Simulation summary

LiBeN (space group P21/c); r²SCAN; cell volume (12 atoms): 100.8 Å³
MoOBr2Cl2 (space group P1); r2SCAN+D3(BJ); unit cell volume: 148.5 Å³; number of formula units Z: 1; volume per atom: 24.74 Å³
xenotime yttrium(III) phosphate (space group I4<sub>1</sub>/amd); PBEsol; volume of the unit cell (24 atoms): 284.6 Å³
β-K2SO4-type dirubidium tetrachlorocobaltate; r2SCAN+U+rVV10; conventional cell volume: 820.7 Å³; number of formula units Z: 4
Sr3TiGeO7 (space group I4mm); HSE06; unit cell volume (Z = 2): 299.4 Å³
CdI2-type anhydrous magnesium chloride; r2SCAN+D3(BJ); unit cell volume (3 atoms): 65.32 Å³
ScH<sub>2</sub>F (space group P4/mmm); PBE; cell volume (Z = 1): 61.63 Å³; volume per atom: 15.41 Å³
CsCl-type AgLi (space group Pm-3m); PBE; unit cell volume: 32.01 Å³; number of atoms in the cell: 2
VNb<sub>3</sub>O<sub>10</sub> (space group P1); PBEsol; volume of the conventional unit cell (14 atoms): 161.1 Å³
BiCmBr<sub>6</sub> (space group P-31c); r2SCAN+rVV10; unit-cell volume (16 atoms): 567.7 Å³
Pb<sub>2</sub>Sr<sub>6</sub>SO (space group Fm-3m); AM05; unit-cell volume (Z = 4): 1246 Å³
RbCuO (space group I4/mmm); r²SCAN; volume of the unit cell (24 atoms): 525.0 Å³